{"compound": "YNi2F7", "space_group": "I4122", "method": "r2SCAN+U", "max. atomic moment [Bohr magnetons]": 1.73, "spontaneous magnetization [T]": 0.00, "ferromagnetic stabilization energy relative to the lowest competing magnetic order [meV per magnetic atom]": -2}